Na₁₀Be₄Si₄O₁₇ (space group P-43m) by r2SCAN => formation energy relative to the convex hull 3 meV/atom, cohesive energy 5.25 eV atom⁻¹, density ρ 2.83 g cm⁻³
HgRu(SO₄)₂ (space group P-1) by r2SCAN => formation energy relative to the convex hull 74 meV/atom, cohesive energy 4.04 eV atom⁻¹, density ρ 4.94 g cm⁻³, ΔEf with SOC -1.079 eV atom⁻¹
Ac₂AgP₂O (space group C2/m) by r2SCAN => formation energy relative to the convex hull 2 meV/atom, cohesive energy 5.11 eV atom⁻¹, density ρ 7.64 g cm⁻³, ΔEf with SOC -1.849 eV atom⁻¹
GdYH₂Br₄ (space group P-6m2) by r2SCAN+rVV10 => formation energy relative to the convex hull 0.0 meV/atom, cohesive energy 4.15 eV atom⁻¹, density ρ 5.28 g cm⁻³
Ba3Sn2P4 (space group P21/c) by r2SCAN+rVV10 => formation energy relative to the convex hull 0.0 meV/atom, cohesive energy 4.05 eV atom⁻¹, density ρ 4.63 g cm⁻³, ΔEf with SOC -0.963 eV atom⁻¹
MnIn(BO₃)₂ (space group P-1) by r2SCAN+U => formation energy relative to the convex hull 10 meV/atom, density ρ 4.88 g cm⁻³
AuO (space group C2/m) by r2SCAN+rVV10 => formation energy relative to the convex hull 63 meV/atom, cohesive energy 3.41 eV atom⁻¹, density ρ 11.86 g cm⁻³, ΔEf with SOC -0.094 eV atom⁻¹
MnAl₂O₄ spinel (space group Fd-3m) by r2SCAN+U => formation energy relative to the convex hull 0.0 meV/atom, density ρ 4.15 g cm⁻³; vs experiment: density = 4.03 g/cm³ (galaxite)
Rb₂CeNd₂Se₆ (space group C2/m) by r2SCAN+rVV10 (remark: 4f levels left out) => formation energy relative to the convex hull 43 meV/atom, density ρ 4.70 g cm⁻³
Ba₂Cu₂RhO₆ (space group C2/m) by r2SCAN+U => formation energy relative to the convex hull 107 meV/atom, density ρ 6.39 g cm⁻³
La₃CeO₄Cl₄ (space group Pmm2) by r2SCAN+U => formation energy relative to the convex hull 0.0 meV/atom, density ρ 5.41 g cm⁻³
Sr₆YGa(BO₃)₆ (space group R-3) by r2SCAN => formation energy relative to the convex hull 0.0 meV/atom, cohesive energy 6.36 eV atom⁻¹, density ρ 4.40 g cm⁻³
PbGe₃Br₈ (space group R-3m) by r2SCAN+rVV10 => formation energy relative to the convex hull 33 meV/atom, cohesive energy 2.91 eV atom⁻¹, density ρ 4.78 g cm⁻³, ΔEf with SOC -0.627 eV atom⁻¹
Ba₄SrAu₂O₈ (space group I4/mmm) by r2SCAN => formation energy relative to the convex hull 37 meV/atom, cohesive energy 4.74 eV atom⁻¹, density ρ 7.53 g cm⁻³, ΔEf with SOC -2.116 eV atom⁻¹
Sr10Cu5W2Mo3O30 (space group P-1) by r2SCAN => formation energy relative to the convex hull 36 meV/atom, cohesive energy 5.55 eV atom⁻¹, density ρ 6.26 g cm⁻³, ΔEf with SOC -2.438 eV atom⁻¹
Cs2LuF5 (space group C2/m) by r2SCAN => formation energy relative to the convex hull 0.0 meV/atom, cohesive energy 4.97 eV atom⁻¹, density ρ 5.35 g cm⁻³
In3AsSe6 (space group P-1) by r2SCAN+rVV10 => formation energy relative to the convex hull 35 meV/atom, cohesive energy 3.23 eV atom⁻¹, density ρ 5.44 g cm⁻³
KPdPSe₄ (space group I4/mcm) by r2SCAN+rVV10 => formation energy relative to the convex hull 14 meV/atom, cohesive energy 3.39 eV atom⁻¹, density ρ 3.94 g cm⁻³
AlSb2S4Cl (space group C2/m) by r2SCAN+rVV10 => formation energy relative to the convex hull 23 meV/atom, cohesive energy 3.62 eV atom⁻¹, density ρ 3.96 g cm⁻³, ΔEf with SOC -0.745 eV atom⁻¹
SrRh₂(SeO₃)₄ (space group P2/m) by r2SCAN => formation energy relative to the convex hull 0.0 meV/atom, cohesive energy 4.16 eV atom⁻¹, density ρ 5.01 g cm⁻³
Na₂TiO₂F (space group C2/m) by r2SCAN+U => formation energy relative to the convex hull 5 meV/atom, density ρ 3.55 g cm⁻³
BaAg₂GeTe₃S (space group P1) by r2SCAN+rVV10 => formation energy relative to the convex hull 49 meV/atom, cohesive energy 3.56 eV atom⁻¹, density ρ 5.85 g cm⁻³, ΔEf with SOC -0.655 eV atom⁻¹
CsEr₅S₈ (space group C2/m) by r2SCAN+rVV10 (remark: 4f levels left out) => formation energy relative to the convex hull 14 meV/atom, density ρ 5.59 g cm⁻³
TlAcGeS4 (space group P21/m) by r2SCAN+rVV10 => formation energy relative to the convex hull 0.0 meV/atom, cohesive energy 4.48 eV atom⁻¹, density ρ 5.61 g cm⁻³, ΔEf with SOC -1.235 eV atom⁻¹